PBEsol+DMFT predicts that FeAg3F7 [Cmmm] (remark: not the ground state) has a largest lasting moment of a d shell in the paramagnet of 4.818 μB and a largest instantaneous moment of a d shell of 4.835 μB.

PBEsol+DMFT gives SrMoF6 [R-3] a largest lasting moment of a d shell in the paramagnet of 1.852 μB and a largest instantaneous moment of a d shell of 2.077 μB.

PBEsol+DMFT gives TiIrO3 [R3c] a largest lasting moment of a d shell in the paramagnet of 0.662 μB, a largest instantaneous moment of a d shell of 1.362 μB and a mass enhancement of the quasiparticles of 2.109.